Simulation summary

- Mn5Ge in Cmmm, (001) surface, ending in Mn2Ge over 3 Mn: DFT (r2SCAN) work function 4.15 eV
- GaRu$_4$Sc$_5$ (110) surface in #123, 9.1 Å slab: DFT (LDA) work function 3.88 eV
- Ti$_4$InN$_3$ (10$\bar{1}$1) surface in #194, terminated by Ti over N (out of TiN), In, Ti, Ti, Ti, N, N, TiN, Ti, In, N and Ti: DFT (r2SCAN) work function 3.20 eV
- Fe$_5$As (010) surface in #65, 17.8 Å slab: hybrid DFT (HSE06) (remark: doubtful) work function 4.56 eV
- Tb2RhAl3(10-10) in P6_3/mmc, hexagonal: DFT (r2SCAN) work function 3.14 eV
- Y3Ir2PdIn2Sn in Amm2, (131) surface, ending in PdIn over Y: DFT (r2SCAN) work function 3.99 eV
- Ta3Ni2Si in Fd-3m, (110) surface, ending in Ni over 2 Ta: DFT (r2SCAN) work function 4.07 eV
- AlB2-type molybdenum diboride (0001) surface, terminated by Mo over 2 B: DFT (r2SCAN) work function 4.56 eV
- L12 Rh$_3$Ta (110) surface: DFT (r2SCAN) work function 4.26 eV
- Pd$_4$Nb$_5$As$_4$, slab model of the (110) surface, about 7 Å thick, with gold in place of the outermost palladium: hybrid DFT (HSE06) work function 4.64 eV
- Mn$_2$Nb Laves phase (21$\bar{3}$0) surface: DFT (r2SCAN) work function 3.97 eV
- MgCu4Sn in F-43m, (110) surface, ending in MgCu2Sn over 2 Cu: DFT (r2SCAN) work function 4.14 eV
- Al$_2$NiFe (110) surface in #123, terminated by half a plane of FeNi over 2 Al: DFT (r2SCAN) work function 4.03 eV
- Au$_3$SrGe (100) surface in #129, terminated by half a plane of SrAuGe over 2 Au: DFT (r2SCAN) work function 3.64 eV
- RhMn$_3$, slab model of the (111) surface, approximately 8 Å thick: DFT (r2SCAN) work function 5.01 eV
- AlPtHf (11$\bar{2}$1) surface in #189, terminated by 2 Pt over 2 Hf: DFT (r2SCAN) work function 4.25 eV
- Mg$_{17}$Ba$_2$ (10$\bar{1}$1) surface in #166, terminated by BaMg$_2$ over 2 Mg: DFT (r2SCAN) work function 3.08 eV
- Al$_2$Hf$_5$C$_3$ (01$\bar{1}$2) surface in #166, terminated by Al over Hf, Hf, C and HfC: DFT (r2SCAN) work function 3.79 eV
- Rh$_3$Y$_7$ (0001) surface in #186, terminated by Y over 3 Rh: DFT (r2SCAN) work function 2.92 eV
- Ga$_3$CuGd (100) surface in #107, 4.1 Å slab: DFT (r2SCAN) work function 4.35 eV
- thorium monoantimonide (110) surface in #225, terminated by ThSb over ThSb: r2SCAN+rVV10 work function 3.37 eV
- Hf$_4$CaS$_8$ (0001) surface in #166, terminated by Ca over 4 S: DFT (r2SCAN) work function 0.95 eV
- BaAl2Si2 in Pnma, (101) surface, ending in Si over Ba: DFT (r2SCAN) work function 3.10 eV
- beta-V2N in P-31m, (11-21) surface: DFT (r2SCAN) work function 4.33 eV